{"formula": "K5AuI4", "sg": "#12", "xc": "r2SCAN", "mean distance from the I site to its 6 nearest neighbours [Å]": 3.529}